| formula | symmetry | method | remark | result |
|---|---|---|---|---|
| monoclinic Ti<sub>3</sub>Cu<sub>2</sub>Al<sub>4</sub> | C2/m, #12 | r²SCAN | - | unit cell volume (Z = 2) 269.5 Å³ |
| HfGe3Si2N8 | R3m | r²SCAN | - | unit cell volume (hexagonal axes) 419.3 Å³; number of formula units Z 3 |
| L10 FePt | - | r²SCAN | - | cell volume 27.82 Å³; number of atoms in the cell 2 |
| monoclinic Rb<sub>2</sub>KTlBr<sub>4</sub> | P2/m, #10 | LDA | - | unit cell volume 278.8 Å³; number of atoms in the cell 8 |
| monoclinic Ir<sub>4</sub>CuAuZn<sub>6</sub> | C2/m, #12 | PET-OMAD-S (machine-learned potential) | - | volume of the conventional unit cell 324.0 Å³; number of atoms in the cell 24 |
| monoclinic AgC<sub>2</sub>O<sub>2</sub> | P2<sub>1</sub>/c, #14 | r2SCAN+rVV10 | - | unit cell volume (Z = 4) 236.0 Å³ |
| InGaAl₂As₂Sb₂ | No. 3 | MS2 | - | volume of the unit cell 216.7 Å³; number of formula units Z 1 |
| trigonal In<sub>2</sub>AlN<sub>3</sub> | P3m1, #156 | PBEsol | - | unit cell volume (Z = 1) 82.60 Å³ |
| tetragonal Ba<sub>2</sub>MgAl<sub>7</sub> | P-4m2, #115 | r2SCAN+rVV10 | - | volume of the unit cell (10 atoms) 241.6 Å³; volume per atom 24.16 Å³ |
| rhombohedral LiClF<sub>2</sub> | R-3m, #166 | r2SCAN+rVV10 | - | cell volume V (hexagonal axes) 157.9 Å³; number of atoms in the cell 12 |
| NaCdC12 | P6/mmm | PBE | doubtful: it relaxed to a cell whose proportions differ from the given one's by over 8% | unit cell volume (Z = 1) 200.5 Å³ |
| orthorhombic Ag<sub>3</sub>VS<sub>4</sub> | Pmn2<sub>1</sub>, #31 | r²SCAN | - | volume of the unit cell (16 atoms) 353.1 Å³; volume per atom 22.07 Å³ |
| tetragonal Y<sub>4</sub>GeSe<sub>3</sub> | I4/mmm, #139 | r²SCAN | - | unit cell volume 390.1 Å³; number of atoms in the cell 16; volume per atom 24.38 Å³ |
| CaZn7Ga16Ge8N32 | I-42m | r2SCANh | - | unit cell volume (Z = 2) 1460 Å³; volume per atom 11.41 Å³ |
| tetragonal Bi<sub>2</sub>Fe<sub>2</sub>O<sub>5</sub> | I4/mmm, #139 | r2SCAN+U+rVV10 | - | conventional cell volume 256.9 Å³; number of atoms in the cell 18 |
| tetragonal LaScGe | I4/mmm, #139 | r²SCAN | - | volume of the unit cell (12 atoms) 312.8 Å³; volume per atom 26.07 Å³ |
| Hf3CuZn2 | P4/mmm | r²SCAN | - | unit cell volume (6 atoms) 104.2 Å³; volume per atom 17.37 Å³ |
| rhombohedral CsNa<sub>2</sub>P | R3m, #160 | HSE06 | - | unit cell volume (hexagonal axes) 418.6 Å³; number of atoms in the cell 12 |
| monoclinic Co<sub>2</sub>HfNb<sub>4</sub>Se<sub>12</sub> | C2/m, #12 | r2SCAN+rVV10 | - | unit-cell volume 833.0 Å³; number of atoms in the cell 38; volume per atom 21.92 Å³ |
| tetragonal Mn<sub>2</sub>FeOsSi<sub>8</sub> | I4/mmm, #139 | r²SCAN | - | unit cell volume 315.3 Å³; number of atoms in the cell 24 |
| ferroelectric orthorhombic HfO<sub>2</sub> | - | PBEsol | - | unit-cell volume (Z = 4) 132.6 Å³ |
| monoclinic TiNb<sub>2</sub>C<sub>3</sub> | C2/m, #12 | r²SCAN | - | volume of the conventional unit cell 261.6 Å³; number of formula units Z 4 |
| hexagonal CdS | P6<sub>3</sub>mc, #186 | PET-OMAD-S (machine-learned potential) | - | conventional cell volume (32 atoms) 791.7 Å³; volume per atom 24.74 Å³ |
| monoclinic LiNb<sub>2</sub>O<sub>5</sub> | Cc, #9 | r²SCAN | - | unit cell volume (Z = 4) 369.9 Å³; volume per atom 11.56 Å³ |